| Compound | Symmetry | System | Functional | Remark | Result |
|---|---|---|---|---|---|
| tetragonal In2AgPt2Mg5 | P4/mbm | - | r2SCAN | - | formation energy -0.41 eV/atom |
| monoclinic C14H16B2FeO4 | C2/m | - | r2SCAN+rVV10 | - | electron effective mass 3.40 m_e |
| orthorhombic TaSrO2N | Pmc21 | - | r2SCAN shifted to the HSE06 gap | - | refractive index at long wavelengths 2.36; electronic permittivity 5.55; refractive index at 589 nm 2.50; birefringence at long wavelengths 0.318; birefringence at 589 nm 0.474; onset of direct absorption at 1 per μm 2.71 eV |
| monoclinic Ag2Na2KBr5 | C2/m | - | r2SCAN+rVV10 | - | electrons per atom (filled shells, K 3p) 6.0; band centre from the valence band top (filled shells, K 3p) -12.53 eV; electrons per atom (filled shells, Ag 4d) 9.9; band centre from the valence band top (filled shells, Ag 4d) -1.96 eV; electrons per atom (filled shells, Br 4p) 5.7; band centre from the valence band top (filled shells, Br 4p) -2.14 eV |
| AuZn3Ga | P21 | - | r2SCAN | - | field gradient Vzz (Ga) 5.64 ×10²¹ V/m²; field gradient's asymmetry (Ga) 0.92; quadrupole coupling size (Ga) 23.3 MHz; highest NQR line (Ga) 13.2 MHz |
| orthorhombic ScCuLa2S5 | Pnma | - | r2SCAN | - | hole mass (along b) 1.1 m_e; hole mass (along c) 2.6 m_e; hole mass (along a) 4.9 m_e |
| tetragonal Al2ZnPd3 | P4/mmm | - | r2SCAN | - | electrons per atom (filled shells, Pd 4d) 9.4; band centre from the Fermi level (filled shells, Pd 4d) -3.89 eV; electrons per atom (filled shells, Zn 3d) 10; band centre from the Fermi level (filled shells, Zn 3d) -7.59 eV; electrons per atom (filled shells, Al 3p) 2.3; band centre from the Fermi level (filled shells, Al 3p) -4.28 eV |
| LuYO3 | Pnma | - | r2SCAN | - | nearest neighbours (Lu–O) 2.17 Å; nearest neighbours (Y–O) 2.23 Å |
| rhombohedral SrLiSeBr | R-3m | - | r2SCAN+rVV10 | - | energy above hull 60 meV/atom; cohesive energy 3.94 eV/atom; density 3.78 g/cm³ |
| Rb2AgAsS4 | P-1 | - | r2SCAN+rVV10 | - | nearest neighbours (As–S) 2.16 Å; nearest neighbours (Ag–S) 2.47 Å; nearest neighbours (Rb–S) 3.25 Å |
| orthorhombic AlWTaTi | Pmmm | - | PBEsol | - | density of states within about 0.2 eV of the Fermi level 0.841 states/eV per atom; mean Fermi velocity 3.275 10⁵ m/s; shear modulus (Hill average) 62.63 GPa; Young's modulus (Hill average) 169.0 GPa; Drude plasma energy (mean over directions) 4.398 eV; resistivity times mean free path, ρλ (mean over directions) 10.19 10⁻¹⁶ Ω m² |
| orthorhombic Mn2OF3 | Amm2 | - | r2SCAN+U | - | plasma frequency 0.84 eV; rms Fermi velocity 1.67 ×10⁵ m/s; resistivity times mean free path 133 ×10⁻¹⁶ Ω m²; lowest plasma frequency 0.47 eV; highest plasma frequency 1.28 eV; resistivity times mean free path along best axis 68.7 ×10⁻¹⁶ Ω m² |
| LaScIn2 | P4/mmm | - | r2SCAN | - | mean Bader charge (La) 1.11 e; mean Bader charge (Sc) 1.37 e; mean Bader charge (In) -1.24 e |
| trigonal Y2TeS2 | P-3m1 | - | HSE06+D3 | - | magnetic moment 0.00 μB/atom |
| orthorhombic C7H5CuN3O2 | Pnma | - | HSE06 | - | sizes of the largest moments within atomic spheres (Cu) 0.71 μB |
| Pt2Si | I4/mmm | - | AM05 | - | calculated band gap 0.00 eV |
| triclinic WLiF6 | P-1 | - | HSE06 | - | calculated band gap 2.03 eV |
| Hf2Pd3Zn2 | C2/m | - | r2SCAN | - | resistivity times mean free path along worst axis 22.5 ×10⁻¹⁶ Ω m² |
| triclinic C11H12FAtN4O3 | P1 | - | rVV10 | doubtful: the cell isn't fully relaxed | formation energy -0.29 eV/atom |
| ZnGeO3 ilmenite | - | Va_Zn | HSE06 | further charges may be stable | transition level below conduction band (+3/+2) 3.62 eV; transition level above valence band (+2/-2) 1.31 eV; transition level below conduction band (+2/-2) 3.11 eV |
| tetragonal Ni7HfP2 | I4/mmm | - | r2SCAN | - | states at Fermi level with spin-orbit coupling 0.40 per eV per atom; cohesive energy with spin-orbit coupling 4.99 eV/atom |
| ScPO4·2H2O | P21/c | - | r2SCAN | - | static dielectric constant 6.5 |
| orthorhombic In4Pt2LaCa | Amm2 | - | r2SCAN | metallic, and in good metals electrons carry most of the heat | bulk over shear modulus 2.51; longitudinal sound speed 3.67 km/s; transverse sound speed 1.87 km/s; mean sound speed 2.10 km/s; Debye temperature 219 K; minimum lattice thermal conductivity 0.51 W/(m K) |
| hexagonal Ga2PbNi2 | P63/mmc | - | HSE06 | - | lowest optical phonon at the zone centre (negative if imaginary) 58.88 cm⁻¹ |
| trigonal ScCsS2 | P-3m1 | - | LDA | - | elastic constant C33 141.9 GPa; elastic constant C44 29.13 GPa; Poisson's ratio (Hill average) 0.273; longitudinal speed of sound in a polycrystal 4.945 km/s; transverse speed of sound in a polycrystal 2.766 km/s; elastic Debye temperature 317.5 K |
| tetragonal InIr4MgSc2 | P4/mmm | - | r2SCAN | - | resistivity at 300 K 5.7 μΩ cm |
| monoclinic Sn4HfMg3I18 | C2 | (001) facet | r2SCAN | - | surface energy 0.02 J/m2 |
| tetragonal CuAl2(110)/orthorhombic Si2CN4(100) interface | - | - | r2SCAN+rVV10 with HSE06 band edges | this method failed a lab check: a barrier's change between two metals on one substrate | electron barrier 2.82 eV; hole barrier 2.94 eV |
| tetragonal MnSr3O5 | P4/nmm | - | r2SCAN+U | - | density 5.30 g/cm³; energy above competing phases 5 meV/atom |
| HoIr2P2 | I4/mmm | - | r2SCAN | - | density 13.18 g/cm³; energy above competing phases 150 meV/atom; states at Fermi level 0.35 per eV per atom |
| Ba2GeSe | Cmcm | - | r2SCAN+rVV10 | - | electrons per atom (filled shells, Se 4p) 5.4; band centre from the Fermi level (filled shells, Se 4p) -3.55 eV |
| orthorhombic Sc6SiGeS4 | Pmmn | periodic 2/2 multilayer | TM | - | density of states within about 0.4 eV of the Fermi level 0.323 states/eV per atom |